Computed values

| crystal | symmetry | experiment | functional | optical dielectric constant ε∞ calculated with HSE06 |
|---|---|---|---|---|
| rhombohedral Tl2BiInS4 | R-3m, rhombohedral | - | HSE06, on the structure from r²SCAN | 10.06 |
| α-Cr2O3 | - | electronic permittivity = 6.5 (from n squared) | HSE06, on the structure from r²SCAN+U | 5.26 |